DFT results

compound, space group, case, theory, result
SrAuIn5, P4/mmm, -, r²SCAN, E above hull 74 meV per atom; cohesive energy of the solid 2.80 eV/atom; DOS(EF) 0.42 per eV per atom; unenhanced Sommerfeld coefficient γ 6.93 mJ/(mol K²); crystallographic density Dx 7.82 g/cm³; formation enthalpy with spin-orbit coupling -0.354 eV/atom
Mg3Zn3Ga, "C2/m, No. 12", -, r²SCAN, E above hull 73 meV per atom; cohesive energy of the solid 1.86 eV/atom; DOS(EF) 0.29 per eV per atom; unenhanced Sommerfeld coefficient γ 4.83 mJ/(mol K²); crystallographic density Dx 4.55 g/cm³
DyPd2In, "Fm-3m, No. 225", -, PBEsol+DMFT, Sommerfeld constant 4.900 mJ/(mol K²)
V5SiB2 T2 phase, -, -, r²SCAN, E above hull 0.0 meV per atom; cohesive energy of the solid 5.81 eV/atom; DOS(EF) 0.42 per eV per atom; unenhanced Sommerfeld coefficient γ 7.84 mJ/(mol K²); crystallographic density Dx 5.71 g/cm³
Li4PtCdPb2, "P-4m2, No. 115", -, r²SCAN, E above hull 16 meV per atom; cohesive energy of the solid 2.75 eV/atom; DOS(EF) 0.26 per eV per atom; unenhanced Sommerfeld coefficient γ 4.88 mJ/(mol K²); crystallographic density Dx 8.33 g/cm³; formation enthalpy with spin-orbit coupling -0.401 eV/atom
Ba2Zn4Sn3Bi, "P-4m2, No. 115", -, r²SCAN, E above hull 17 meV per atom; cohesive energy of the solid 2.66 eV/atom; DOS(EF) 0.20 per eV per atom; unenhanced Sommerfeld coefficient γ 4.7 mJ/(mol K²); crystallographic density Dx 6.93 g/cm³; formation enthalpy with spin-orbit coupling -0.457 eV/atom
Ni2Se, Cmcm, -1% uniaxial strain along [001], PBEsol+DMFT, Sommerfeld constant 11.847 mJ/(mol K²)
ordered In0.75Al0.25N, "Cm, No. 8", -, "r2SCAN, harmonic", "ω_upper/ω_lower of the lowest phonon gap (r2SCAN, 1 if none) 1.18; E_ZPE (r2SCAN) 69.6 meV per atom; entropy of lattice vibrations at 298 K at the r2SCAN level 38.8 J/(mol K)"
Mg2InWO6, "P1, No. 1", -, r2SCAN+U, 50 K vibrational entropy 8 J/(mol K); 100 K vibrational entropy 37 J/(mol K); 200 K vibrational entropy 110 J/(mol K); 298 K vibrational entropy 177 J/(mol K); 600 K vibrational entropy 326 J/(mol K); 1000 K vibrational entropy 447 J/(mol K)
Sr2Ni4ZnSb3, "P-4m2, No. 115", -, r²SCAN, E above hull 38 meV per atom; cohesive energy of the solid 3.67 eV/atom; DOS(EF) 0.53 per eV per atom; unenhanced Sommerfeld coefficient γ 12.4 mJ/(mol K²); crystallographic density Dx 7.09 g/cm³; formation enthalpy with spin-orbit coupling -0.533 eV/atom
Ti6Rh5Ge, "Immm, No. 71", -, r²SCAN, E above hull 90 meV per atom; cohesive energy of the solid 5.66 eV/atom; DOS(EF) 0.74 per eV per atom; unenhanced Sommerfeld coefficient γ 21.0 mJ/(mol K²); crystallographic density Dx 8.17 g/cm³
Cr3NiPt12, "P4/mmm, No. 123", -, r²SCAN, E above hull 2 meV per atom; cohesive energy of the solid 5.48 eV/atom; DOS(EF) 1.23 per eV per atom; unenhanced Sommerfeld coefficient γ 46.2 mJ/(mol K²); crystallographic density Dx 18.02 g/cm³; formation enthalpy with spin-orbit coupling -0.263 eV/atom